Simulation summary

* MnP-type nickel monosilicide, temperature: 1680, phases: melt: r²SCAN density of the melt at 1680 K, by ab initio dynamics 5.36 g/cm³, mean diffusion coefficient of the melt's atoms at 1680 K, by ab initio dynamics 3.6 10⁻⁵ cm²/s, density of states at the Fermi level of the melt at 1680 K, by ab initio dynamics 0.44 per eV and atom